Calculated properties

- AgPt2 (space group I4/mmm, No. 139): DFT-r2SCAN volume of the unit cell 95.43 Å³, number of atoms in the cell 6
- Rb4US5 (space group I4/m): r2SCAN+rVV10 volume of the unit cell (Z = 2) 765.4 Å³, volume per atom 38.27 Å³
- Ta2Sc5B12 (space group P2/m, No. 10): DFT-r2SCAN volume of the unit cell 393.3 Å³, number of atoms in the cell 38
- LaIrP (space group I41md): DFT-r2SCAN volume of the unit cell (Z = 4) 247.7 Å³
- ordered In0.5Al0.5Sb (space group P-4m2, No. 115): DFT-PBEsol volume of the unit cell 127.3 Å³, number of atoms in the cell 4
- Ti2ZrPb3O9 (space group Pmm2, No. 25): PET-MAD-S 1.6 (machine-learned potential) volume of the unit cell (Z = 1) 202.8 Å³
- tetragonal ZrO2: DFT-PBE volume of the unit cell (Z = 2) 69.62 Å³
- Fe7O12H4 (space group Cm, No. 8): r2SCAN+U+rVV10 volume of the unit cell (46 atoms) 480.7 Å³
- ordered InP0.4As0.6 (space group Cm, No. 8): DFT-HSE06 volume of the unit cell 546.6 Å³, number of atoms in the cell 20, volume per atom 27.33 Å³
- PuRh3 (space group Pm-3m): PET-OMat-S (machine-learned potential) volume of the unit cell 65.61 Å³, number of formula units Z 1
- Bi2Ba2O2Te3 (space group C2/m, No. 12): SevenNet-0 (machine-learned potential) volume of the unit cell 565.6 Å³, number of formula units Z 2, volume per atom 31.42 Å³
- SnYLuI2 (space group P2/m, No. 10): DFT-r2SCAN volume of the unit cell (Z = 2) 358.6 Å³